formula; space group; case; experimental value; theory; remark; result
UCuAsN; P4/nmm, no. 129; -; -; r²SCAN; -; "number of electrons in occupied 6d states per U atom 2.0; mean energy of the filled uranium 6d states measured from the Fermi level -4.40 eV; number of electrons in occupied 5f states per U atom 2.8; mean energy of the filled uranium 5f states measured from the Fermi level -1.60 eV; number of electrons in occupied 3d states per Cu atom 9.7; mean energy of the filled copper 3d states measured from the Fermi level -3.29 eV"
BiTeO4; C2/c; -; -; r²SCAN; "has imaginary modes; without LO-TO splitting"; highest Γ-point phonon frequency 632 1/cm
BiRuO3F; Cc, no. 9; -; -; r²SCAN; not an altermagnet; "spin polarisation of the current along its most favourable direction 0.00 %; maximum altermagnetic spin splitting 0.00 eV; mean altermagnetic spin-splitting energy ⟨ΔE⟩ 0.000 eV"
CuMnAsO6; P-31c, no. 163; -; -; r²SCAN+U; -; "magnetic moment on the copper atom -0.99 Bohr magnetons; magnetic moment on the manganese atom 2.50 Bohr magnetons; magnetic moment on the oxygen atom -0.14 Bohr magnetons"
Ca2MgO3; P-3m1, no. 164; Mg interstitial (Mg_i), under the most favorable growth conditions for the defect; -; r²SCAN with HSE06 band edges; further charges may be stable; formation energy (EF = Eg/2) 2.01 eV
BeZnSeTe; Pmm2; -2% biaxial strain in the (010) plane; -; AM05; -; calculated bandgap 1.21 eV
Sc6Ni16Ga7; Fm-3m; -; -; r²SCAN; -; "absorptive part of the interband relative permittivity at 3 eV 13; absorptive part of the interband relative permittivity at 5 eV 6.4"
Cu2SiS3; Cmc21; -; Cu2SiS3 (phase not stated): band gap = 2.56 eV; HSE06, without spin-orbit coupling; -; calculated absorber band gap in the cell 2.38 eV
BaAgAu2Si; P4/mmm, no. 123; -; -; r²SCAN; -; "Ba-site Vzz -1.91 ×10²¹ V/m²; η of the EFG at Ba 0.00; magnitude of CQ(Ba) 10.9 MHz; Ba NQR frequency ν_NQR (highest line) 5.46 MHz; Ag-site Vzz -17.4 ×10²¹ V/m²; η of the EFG at Ag 0.00"
Cs2AgSc3F12; R-3m, no. 166; -; -; r²SCAN; -; volume 18.0 Å³/atom
F-43m cadmium telluride (110)/P-4m2 CdZnTe2(100) [zincblende (110)] heterointerface; -; -; -; r²SCAN+rVV10 with HSE06 band edges; not checked against measurements; "Ev(CdTe) - Ev(CdZnTe2) -0.07 eV; Ec(CdTe) - Ec(CdZnTe2) -0.31 eV"
LaCoGe; P4/nmm; temperature: 1200; -; PET-OMat, by classical dynamics at 300 K; -; coefficient of linear thermal expansion (CLTE) at room temperature from MD simulations using a universal machine-learning potential 10.4 ×10⁻⁶ K⁻¹
CdZnSe2; Pmn2_1, no. 31; Zn-on-Cd antisite defect (Zn_Cd), under the most favorable growth conditions for the defect; -; r²SCAN+rVV10 with HSE06 band edges; -; formation energy (EF = Eg/2) 0.00 eV
Bi24HfGeO40; P23, no. 195; -; -; HSEsol; -; net magnetization 0.00 μ_B/atom
AgNiP4O12; C2/c, no. 15; -; -; r²SCAN+U shifted to the HSE06 gap; -; "refractive index extrapolated to infinite wavelength 1.72; ε∞ 2.95; refractive index at a wavelength of 589 nm 1.80; Δn (long-wavelength limit) 0.123; birefringence (λ = 589 nm) 0.198; optical absorption edge at 1 μm⁻¹ (direct transitions only) 2.41 eV"
Cu2HgIn2S5; Cm, no. 8; (100) surface plane, CuS-terminated, with InS beneath and, on the other side, HgS-terminated, with In beneath; -; r²SCAN; -; "surface energy averaged over both terminations 0.52 J/m2; mean tensile surface stress averaged over in-plane directions -0.1 N/m"